First-principles data

r2SCAN meta-GGA predicts that Ti2VSbN [Cmcm] has a shear modulus of 73.6 GPa, a Young's modulus of 188 GPa, a Poisson ratio of 0.28, a density of 6.44 g/cm³, a hydrostatic bulk modulus of 141 GPa and a universal anisotropy index of 0.37.

WC gives ordered Sr0.8Ba0.2Te [I4/mmm] a calculated smallest direct gap of 1.629 eV.

r2SCAN+rVV10 with HSE06 band edges gives CdGeAs2(101) covered by TaB2(10-12) (remark: this method failed a lab check: a barrier's change between two metals on one substrate) an electron barrier of 0.26 eV and a hole barrier of 0.19 eV.

r2SCAN meta-GGA predicts that BaSrAg3 [Cmcm] has a permittivity at 633 nm (ε1) of -7.2 and a permittivity at 633 nm (ε2) of 10.

DFT (PBEsol) predicts that KInS [Cmcm] (remark: without LO-TO splitting) has a highest zone-center phonon of 265 cm⁻¹.

r2SCAN meta-GGA gives RhGeSb [P21/c] a colour CIELAB (L*) of 74, a colour CIELAB (a*) of -2, a colour CIELAB (b*) of -5 and a colour CIELAB (C*) of 5.

r2SCAN+U gives Ca2CoF6 [P21/c] an electron density of states mass of 21 m_e, an effective density of conduction states at 300 K of 2.4e+21 per cm³, a distance to the next conduction band of its spin of 0.00 eV, a distance to the conduction bottom of the other spin of 1.19 eV, a hole density of states mass of 16 m_e and an effective density of valence states at 300 K of 1.6e+21 per cm³.

r2SCAN+rVV10, from the Fermi surface gives TiGeTe [P4/nmm] a mean plasma frequency of 2.96 eV.

r2SCAN meta-GGA gives Th2Rh5Ge2 [P4/mmm] a colour CIELAB (L*) of 79, a colour CIELAB (a*) of 1, a colour CIELAB (b*) of 9 and a colour CIELAB (C*) of 9.

r2SCAN with HSE06 band edges predicts that Ni on Ge's site in Be2Ge2As3P [C2] (in the growth that favours it most) has a formation energy with Fermi level at valence band top (charge 0) of 1.77 eV, a formation energy with Fermi level at valence band top (charge -1) of 2.20 eV, a formation energy with Fermi level at valence band top (charge -2) of 3.26 eV and a formation energy with Fermi level at valence band top (charge -3) of 5.18 eV.

r2SCAN+U gives ZnNiCoF6 [P-31c] a site moments (Ni) of -1.76 μB and a site moments (Co) of 2.64 μB.

r2SCAN+U+rVV10 predicts that Tl2GaVCl6 [P-1] has an electron density of states mass of 4.8 m_e, an effective density of conduction states at 300 K of 2.7e+20 per cm³, a distance to the next conduction band of its spin of 1.15 eV, a hole mass of 2.1 m_e, a hole density of states mass of 3.4 m_e and an effective density of valence states at 300 K of 1.6e+20 per cm³.